First-principles data

Formula; Symmetry; Method; Result
Sr2GeS4; P21/m; DFT-r2SCAN; cell volume V (14 atoms) 355.2 Å³
W-Nb compound W3Nb; Ama2, orthorhombic; SevenNet-l3i5 (machine-learned potential); "cell volume V 268.4 Å³; number of formula units Z 4"
Ta-Co compound TaCo; P-6m2, hexagonal; DFT-PBEsol; "cell volume V 28.24 Å³; number of atoms in the cell 2; volume per atom 14.12 Å³"
Ga2In2P2SbAs; P2, monoclinic; DFT-HSE06; "cell volume V 205.6 Å³; number of formula units Z 1"